Q: What does r2SCAN+U give for Li12Mo5O17 (P-1)?
A: The net magnetic moment is 0.03 μB per atom.

Q: What does r2SCAN+rVV10 give for BaZnO$_{2}$ (P3$_{1}$21)?
A: The net magnetic moment is 0.00 μB per atom.